DFT results

Li2CuScO4 [I-4m2] was studied in r2SCAN meta-GGA, where its nearest neighbours (Cu–O) equals 1.94 Å, its nearest neighbours (Li–O) equals 2.07 Å and its nearest neighbours (Sc–O) equals 2.08 Å.